With r2SCAN+rVV10, we obtain for BaInAlSe<sub>4</sub> (Ama2) a theoretical band-gap energy of 2.86 eV.

With HSE06 with spin-orbit coupling, we obtain for Tl2HgSnTe4 (I-42m, #121) an E<sub>g</sub> (HSE06+SOC) of 0.38 eV, an E<sub>inv</sub> (HSE06, negative for inverted bands) of 1.28 eV and a topologically nontrivial band gap calculated with HSE06 of 0.00 eV.